When LiCl (Fm-3m) is measured, a = 5.13 Å (cF8).
Task: estimate the vdW-DF2 result for rock-salt lithium chloride (Fm-3m).
Answer: cell length a 5.199 angstrom

Task: estimate the DFT (PBEsol) result for Hf5RhNi4 (P4/mmm).
Answer: V/N 15.7 A^3/atom

Task: estimate the DFT (r2SCAN) result for delta1-molybdenum mononitride (calculated at 300 K).
Answer: percentage ratio of third-order to harmonic forces under classical thermal sampling 18, percent of heat-carrying phonon scattering due to four-phonon processes 2 and wave-like tunneling share of κ_L in percent 1

Q: What does hybrid DFT (HSE06) give for manganese(II) tungstate (MnWO4) (C2/c)?
A: The theoretical direct band gap is 3.48 eV and the bandgap calculated with spin–orbit coupling (SOC) is 3.31 eV.

Task: estimate the DFT (r2SCAN) result for CuSrBaSi3 (Fmmm).
Answer: Ba-5d N(E_F) per eV per Ba atom 0.15, Sr-4d N(E_F) per eV per Sr atom 0.18, Cu-3d N(E_F) per eV per Cu atom 0.039 and Si-3p N(E_F) per eV per Si atom 0.15

Task: estimate the r2SCAN+DMFT at 600 K with a fixed double counting result for SnIn2Pd2Co4Sc3 (Immm) (double counting: fixed, bands: r2scan, kelvin: 600).
Answer: proportion of states on the magnetic ions at the poorer edge of the DMFT band gap, defined as 0 if the gap is absent or set by a broad band 0.00 %

Task: estimate the DFT (r2SCAN) result for Pd2SrSb (Pnma).
Answer: imaginary part of the interband dielectric function at 0.5 eV 13, imaginary part of the interband dielectric function at 0.75 eV 16, imaginary part of the interband dielectric function at 1 eV 16, imaginary part of the interband dielectric function at 1.25 eV 15, imaginary part of the interband dielectric function at 1.5 eV 15 and imaginary part of the interband dielectric function at 2 eV 17

Task: estimate the r2SCAN+rVV10 result for P-3m1 MgCl2(0001) on Ibam SiS2(100).
Answer: separation work 0.0980 J/m², shortest interatomic distance across the interface 3.54 angstrom and dipole potential step across the interface 0.0494 eV

Q: What does DFT (r2SCAN) give for InHo2 (P63/mmc)?
A: The unscreened free-carrier plasma energy ħω_p is 2.97 eV, the smallest eigenvalue of the unscreened plasma frequency tensor is 2.67 eV, the lowest bulk plasmon energy is 13.16 eV, the negative of the ratio of the real to the imaginary part of the permittivity at 633 nm is 0.08, the solar absorptance α_s (opaque) is 47 % and the T_lum (film thickness 10 nm) is 32 %.

Q: What does r2SCAN+rVV10 give for NaCmCl4 (P-1)?
A: The Cm–Cl nearest-neighbor distance is 2.64 angstrom and the NN Na–Cl separation is 2.72 angstrom.

Q: What does DFT (r2SCAN) give for IrLaGeN (P4/nmm)?
A: The T_lum (film thickness 10 nm) is 49 %, the hyperbolic bandwidth is 0.00 eV and the mean imaginary part of the interband dielectric function from 800 to 2500 nm is 1.3.

Task: estimate the r2SCAN+rVV10 result for a ThSe(100)/hexagonal Co(0001) junction.
Answer: separation work 2.21 J/m², shortest interatomic distance across the interface 2.51 angstrom and contact potential difference Φ(ThSe) − Φ(Co) -2.41 eV

Task: estimate the MACE-MPA-0 (machine-learned potential) result for D022 Ni3Mo.
Answer: bulk elastic modulus 254 GPa

Task: estimate the hybrid DFT (HSE06) result for FeVP2O8F2 (P-1).
Answer: electronic contribution to the dielectric constant 4.06, refractive index 2.02, birefringence 0.403, sub-bandgap reflectance 0.113 and high-frequency polarizability α_∞ 20.1 Å³ per formula unit

Q: What does r2SCAN+rVV10 give for C8H4ClNO2Te (P21/c)?
A: The average QTAIM atomic volume of C is 10.1 Å3, the average QTAIM atomic volume of H is 6.1 Å3, the average QTAIM atomic volume of O is 14.2 Å3, the average QTAIM atomic volume of N is 13.0 Å3, the average QTAIM atomic volume of Te is 30.9 Å3 and the average QTAIM atomic volume of Cl is 32.3 Å3.

Task: estimate the DFT (r2SCAN) result for the (11-21) surface of LaAg2Ga3 (P6/mmm).
Answer: E_surf 0.89 J/m²

As measured, Nb5Si3 (I4/mcm) has a = 10.026, c = 5.071 Å (β, W5Si3 type).
Q: What does DFT (r2SCAN) give for pentaniobium trisilicide (Nb5Si3) (I4/mcm)?
A: The cell length a is 6.585 angstrom and the c-axis lattice parameter is 11.89 angstrom.

Task: estimate the hybrid DFT (HSE06) result for YCs3Sb2 (Ibam).
Answer: theoretical direct band gap 1.42 eV, bandgap calculated with spin–orbit coupling (SOC) 1.39 eV and theoretical minimum vertical band gap in the presence of SOC 1.39 eV

Q: What does DFT (r2SCAN) give for Pt2RhSb (P4/mmm)?
A: The worst-axis ρ_0λ is 20.9 ×10⁻¹⁶ Ω m².

Task: estimate the r2SCAN + spin-orbit coupling result for Ruddlesden-Popper Zr2Ba3S7 (I4/mmm) (remark: The undoped crystal's own electrons and holes change the coefficient by 10 μV/K or more up to 10¹⁸ per cm³ at 600 K and up to 10¹⁹ at 900 K, and the second set's often at heavier doping and lower temperature too. Those values, of which some even have their sign reversed, hang on the gap, and on giving electrons and holes the same relaxation time. r2SCAN usually makes a gap too narrow. HSE06 gives these bands a gap of 1.24 eV).
Answer: n_i(600 K) 5e+16 cm⁻³ and n_i(900 K) 1.3e+18 cm⁻³

Q: What does DFT (r2SCAN) give for FeAcN2 (P3121)?
A: The maximum spin moment within an atomic sphere is 3.00 μB.

Q: What does DFT (r2SCAN) give for LiPaSe2 (R-3m)?
A: The heat of formation is -1.50 eV/atom.

Q: What does r2SCAN with HSE06 band edges give for an aluminum interstitial (Al_i) in aluminium selenide (Al2Se3) (Cc) (at the defect's most favorable μ limit) (remark: further charges may be stable)?
A: The ΔE_f(q = -3) with the Fermi energy at the VBM is 10.85 eV.

Q: What does DFT (r2SCAN) give for Sn2Pt7YP2 (I4/mmm)?
A: The G is 49.7 GPa, the Young's modulus E is 134 GPa, the Poisson's ratio is 0.35, the theoretical density is 12.7 g cm⁻³, the bulk modulus is 147 GPa and the universal anisotropy index (5G_V/G_R + K_V/K_R − 6) is 1.4.

Task: estimate the a dielectric-dependent hybrid + spin-orbit coupling result for KTaO3/BiAlO3 on Ba0.5Pb0.5GeO3(001).
Answer: valence band offset (KTaO3 relative to BiAlO3) -0.523 eV, theoretical band gap E_g of KTaO3 3.871 eV and theoretical band gap E_g of BiAlO3 2.863 eV

Task: estimate the r2SCAN+rVV10 result for scandium oxybromide (ScOBr) (Pmmn).
Answer: theoretical bandgap energy 3.76 eV

Task: estimate the r2SCAN+rVV10 result for C10H13N2O7Re (P-1).
Answer: Re-site V_zz 9.76 ×10²¹ V/m², η_Q(Re) 0.50, magnitude of C_Q(Re) 458 MHz and frequency of the uppermost Re NQR line 131 MHz

Q: What does EAM (force field) give for Au4Ni (I4/mmm)?
A: The frequency of the lowest Γ-point optical mode (negative values denote imaginary frequencies) is 52.93 cm⁻¹.

Q: What does r2SCAN+rVV10 shifted to the HSE06 gap give for GaLiNaBr3 (P21/m)?
A: The photon energy at which the direct absorption coefficient reaches 1 μm⁻¹ is 4.10 eV, the theoretical offset of the absorption onset above the band gap is 0.12 eV, the photon energy at which the direct absorption coefficient reaches 10 μm⁻¹ is 4.69 eV, the α_direct at λ = 589 nm is 0.00 per μm and the limiting efficiency of a 0.5-micrometre-thick solar cell based on the direct absorption spectrum is 0.0 %.

Q: What does SCAN+rVV10 give for LuTaGe4 (Amm2)?
A: The average DOS within approximately ±0.2 eV of the Fermi level is 0.255 states/eV per atom.

Q: What does Boltzmann equation in r2SCAN give for HgAg2SiSe2S2 (C2)?
A: The r2SCAN BTE mode-averaged phonon linewidth normalized by frequency at room temperature is 14.49 %.

Q: What does r2SCAN+SOC give for Pd3ScMg2 (P4/mmm)?
A: The V/N is 16.5 A^3/atom.